Within r2SCAN+rVV10, IrTe2I [Iba2] is found to have a volume of the conventional unit cell (32 atoms) of 906.2 Å³.